According to DFT-r2SCAN, In2NiBa (Cmcm) has a reflectance trough wavelength of 580 nm and a minimum reflectance of the dip of 42 %.